When GaSiO<sub>3</sub> (#1) is calculated with AFQMC on cohesion (against r²SCAN), the AFQMC correction to the cohesive energy is 0.01 eV per atom.